First-principles data

CsBiF₆ [R3̄] by r2SCAN -> cell volume V (hexagonal axes) 448.6 Å³, number of atoms in the cell 24
SrMgO₂ [P4/nmm] by r2SCAN -> cell volume V (Z = 2) 109.3 Å³
Ru₂BeSi [Fm3̄m] by r2SCAN -> cell volume V 184.0 Å³, number of formula units Z 4
PbO [Pmn2₁] by LDA (remark: doubtful) -> cell volume V (Z = 2) 71.06 Å³
MgPtO₃ [Cmcm] by PET-OMat-S+D3(BJ) (machine-learned potential) -> cell volume V 204.0 Å³, number of formula units Z 4
LaSc3InN5 [P1] by r2SCAN -> cell volume V 1158 Å³, number of atoms in the cell 80
MgInF5 [Immm] by r2SCAN -> cell volume V (Z = 2) 190.0 Å³
M-fergusonite LuNbO₄ by MACE-MPA-0+D3(BJ) (machine-learned potential) -> cell volume V 285.8 Å³, number of atoms in the cell 24
MgSc₂ZrO₆ [P4/mmm] by SevenNet-0+D3(BJ) (machine-learned potential) -> cell volume V 124.3 Å³, number of formula units Z 1, volume per atom 12.43 Å³
Nb₂TaMo [Fm3̄m] by PBEsol -> cell volume V 270.3 Å³, number of formula units Z 4, volume per atom 16.89 Å³
K₂Ce(PO₄)₂ [I4₁/amd] by revPBE+D3 -> cell volume V (Z = 4) 846.0 Å³
Ca₆Cu₂Zn [Immm] by r2SCAN -> cell volume V (36 atoms) 1059 Å³
LiMn4GaSe6 [P63] by HSE06 -> cell volume V (24 atoms) 603.8 Å³, volume per atom 25.16 Å³
L21 TiFe₂Sn by LAK -> cell volume V 223.5 Å³, number of formula units Z 4
chalcopyrite AgGaSe₂ [I4̄2d] by MACE-MPA-0 (machine-learned potential) -> cell volume V (16 atoms) 413.5 Å³, volume per atom 25.85 Å³
TiP [F4̄3m] by r2SCAN -> cell volume V (Z = 4) 169.8 Å³